DFT results

formula & system & theory & geometric thickness (center to center of the outermost atoms) [Å] & mean outward relaxation of the nearest neighbours around the defect [Å] & maximum atomic displacement in the host lattice [Å] \\
\hline
ordered GaSe$_{0.5}$S$_{0.5}$ & neutral missing Ga atom (next to 1 Ga and 3 S) in a sheet, 36-atom cell & GGA-PBEsol & 4.996 & -0.628 & 1.350 \\